At the RPBE level, ZrTa2B4 (Immm) (compare: mixture) shows a RPBE equilibrium volume of 11.03 Å³/atom and an E_form (GGA-RPBE) of -0.870 eV per atom.
At the RPBE level, LiYMg6 (P-43m, no. 215) (compare: mixture) shows a RPBE equilibrium volume of 24.96 Å³/atom, an E_form (GGA-RPBE) of -0.012 eV per atom and a largest atomic magnetic moment calculated with the RPBE functional of 0.00 μ_B.